According to rVV10, WZr2S6 (C2/m) has a unit cell volume (Z = 2) of 384.1 Å³.

At the SevenNet-l3i5 (machine-learned potential) level, AlCuAgTe3 (P1) shows a unit cell volume (6 atoms) of 178.1 Å³.